We ran PBEsol+DMFT on Ti4Ru2CoCu (Amm2) and found that its coefficient of the T-linear term in the electronic heat capacity is 17.064 mJ/(mol K²). When MoLuO4 (C2/c, no. 15) is calculated with r2SCAN+U, the vibrational entropy at 50 K is 7.2 J/(mol K), the vibrational entropy at 100 K is 28.8 J/(mol K), the vibrational entropy at 200 K is 76.8 J/(mol K), the vibrational entropy at 298 K is 117.6 J/(mol K), the vibrational entropy at 600 K is 207.0 J/(mol K) and the vibrational entropy at 1000 K is 279.6 J/(mol K). We ran r²SCAN on Al4Au4Sr3 (I-43m, no. 217) and found that its hull distance is 2 meV atom⁻¹, its E_coh is 3.73 eV atom⁻¹, its DOS(EF) is 0.76 per eV per atom, its unrenormalized Sommerfeld coefficient γ0 is 19.6 mJ/(mol K²), its crystallographic density Dx is 7.46 g/cm3 and its SOC-corrected formation energy is -0.716 eV atom⁻¹. We ran r2SCAN+rVV10 on Si–Sr–O glass (31 at.% Si, 3.4 at.% Sr and 65.5 at.% O) (remark: a learned potential made the glass) and found that its phonon entropy Sph (T = 300 K) is 1.83 k_B per atom and its zero-point energy (ZPE) is 101 meV atom⁻¹. When HgP2 (Pna21, no. 33) is calculated with r²SCAN, the vibrational entropy at 50 K is 19.5 J/(mol K), the vibrational entropy at 100 K is 40.8 J/(mol K), the vibrational entropy at 200 K is 74.4 J/(mol K), the vibrational entropy at 298 K is 99.3 J/(mol K), the vibrational entropy at 600 K is 148.2 J/(mol K) and the vibrational entropy at 1000 K is 185.7 J/(mol K). When Mo2W4V (P-1, no. 2) is calculated with r²SCAN, the hull distance is 14 meV atom⁻¹, the E_coh is 6.88 eV atom⁻¹, the DOS(EF) is 0.40 per eV per atom, the unrenormalized Sommerfeld coefficient γ0 is 6.65 mJ/(mol K²), the crystallographic density Dx is 15.01 g/cm3 and the SOC-corrected formation energy is -0.046 eV atom⁻¹. When AlLa2 (Pnma, no. 62) is calculated with r²SCAN, the hull distance is 16 meV atom⁻¹, the E_coh is 4.13 eV atom⁻¹, the DOS(EF) is 0.76 per eV per atom, the unrenormalized Sommerfeld coefficient γ0 is 5.34 mJ/(mol K²) and the crystallographic density Dx is 5.48 g/cm3. When AlRhPt2 (P4/mmm, no. 123) is calculated with PBEsol+DMFT, the coefficient of the T-linear term in the electronic heat capacity is 6.300 mJ/(mol K²). We ran PBEsol+DMFT on a film, in (101) orientation, of HgTi (thickness ~14 Å, Cd replacing the outermost Hg atoms) and found that its coefficient of the T-linear term in the electronic heat capacity is 14.264 mJ/(mol K²). When Cu2HgSiTe2Se2 (C2) is calculated with r2SCAN+rVV10, the vibrational entropy at 50 K is 58.4 J/(mol K), the vibrational entropy at 100 K is 136.0 J/(mol K), the vibrational entropy at 200 K is 246.4 J/(mol K), the vibrational entropy at 298 K is 320.0 J/(mol K), the vibrational entropy at 600 K is 455.2 J/(mol K) and the vibrational entropy at 1000 K is 556.0 J/(mol K). When hcp Ru is calculated with PBEsol+DMFT, the coefficient of the T-linear term in the electronic heat capacity is 2.185 mJ/(mol K²). When it is measured, the Sommerfeld coefficient is 3.1 mJ/(mol K²). We ran PBEsol+DMFT on Ru3AlNi2 (P3m1) and found that its coefficient of the T-linear term in the electronic heat capacity is 13.398 mJ/(mol K²). When ScTi2Cu4 (I4/mmm) is calculated with r²SCAN, the hull distance is 13 meV atom⁻¹, the E_coh is 4.31 eV atom⁻¹, the DOS(EF) is 0.53 per eV per atom, the unrenormalized Sommerfeld coefficient γ0 is 8.68 mJ/(mol K²) and the crystallographic density Dx is 6.51 g/cm3. When W6V5Ta (001) (Immm, no. 71) (d_slab = 6.5 Å) is calculated with PBEsol+DMFT, the coefficient of the T-linear term in the electronic heat capacity is 35.36 mJ/(mol K²). We ran r²SCAN on AlCo5Fe2B2 (P4/mbm, no. 127) and found that its hull distance is 83 meV atom⁻¹, its E_coh is 5.13 eV atom⁻¹, its DOS(EF) is 0.29 per eV per atom, its unrenormalized Sommerfeld coefficient γ0 is 6.9 mJ/(mol K²) and its crystallographic density Dx is 7.55 g/cm3. We ran r2SCAN+rVV10 on CaSnS2F (P4/nmm) and found that its Cv (T = 50 K) is 27.5 J/(mol K), its Cv (T = 100 K) is 68.0 J/(mol K), its Cv (T = 200 K) is 103.0 J/(mol K), its Cv (T = 298 K) is 114.0 J/(mol K), its Cv (T = 600 K) is 122.0 J/(mol K) and its Cv (T = 1000 K) is 123.5 J/(mol K). We ran r2SCAN+rVV10 on alpha-SrBr2 and found that its vibrational entropy at 50 K is 24.9 J/(mol K), its vibrational entropy at 100 K is 61.5 J/(mol K), its vibrational entropy at 200 K is 108.6 J/(mol K), its vibrational entropy at 298 K is 137.4 J/(mol K), its vibrational entropy at 600 K is 189.3 J/(mol K) and its vibrational entropy at 1000 K is 227.4 J/(mol K). In the lab, it shows a standard entropy of 141.4 J/(mol K) (298.15 K). We ran r2SCAN+rVV10, harmonic on Ta4BS5 (C2/m, no. 12) and found that its upper-to-lower edge frequency ratio of the lowest phonon band gap (r2SCAN, 1 if no gap) is 1.06, its r2SCAN-calculated energy of zero-point motion is 49.7 meV atom⁻¹ and its vibrational entropy S_vib at 298 K (r2SCAN) is 260 J/(mol K). We ran r²SCAN on Ba4CaMg5 (P4/mmm) and found that its hull distance is 32 meV atom⁻¹, its E_coh is 1.93 eV atom⁻¹, its DOS(EF) is 0.78 per eV per atom, its unrenormalized Sommerfeld coefficient γ0 is 18.3 mJ/(mol K²) and its crystallographic density Dx is 2.97 g/cm3. We ran r2SCAN+U on FeYBa2O6 (Fm-3m, no. 225) and found that its vibrational entropy at 50 K is 16 J/(mol K), its vibrational entropy at 100 K is 61 J/(mol K), its vibrational entropy at 200 K is 154 J/(mol K), its vibrational entropy at 298 K is 229 J/(mol K), its vibrational entropy at 600 K is 386 J/(mol K) and its vibrational entropy at 1000 K is 509 J/(mol K). When amorphous Zn66Al34 oxide is calculated with r2SCAN+rVV10 (remark: a learned potential made the glass), the phonon entropy Sph (T = 300 K) is 2.42 k_B per atom and the zero-point energy (ZPE) is 70.5 meV atom⁻¹. We ran r2SCAN+rVV10 on Al–Si–Y–O glass (21.3 at.% Al, 13.4 at.% Si, 2.6 at.% Y and 62.7 at.% O) (remark: a learned potential made the glass) and found that its phonon entropy Sph (T = 300 K) is 1.71 k_B per atom and its zero-point energy (ZPE) is 94.4 meV atom⁻¹. When Mg2NaKSi4O10F2 (C2/m, no. 12) is calculated with r²SCAN, the vibrational entropy at 50 K is 18 J/(mol K), the vibrational entropy at 100 K is 70 J/(mol K), the vibrational entropy at 200 K is 198 J/(mol K), the vibrational entropy at 298 K is 316 J/(mol K), the vibrational entropy at 600 K is 590 J/(mol K) and the vibrational entropy at 1000 K is 824 J/(mol K). When Ni3S (C2/m, no. 12) is calculated with r²SCAN, the hull distance is 114 meV atom⁻¹, the E_coh is 4.38 eV atom⁻¹, the DOS(EF) is 0.63 per eV per atom, the unrenormalized Sommerfeld coefficient γ0 is 5.96 mJ/(mol K²) and the crystallographic density Dx is 7.38 g/cm3.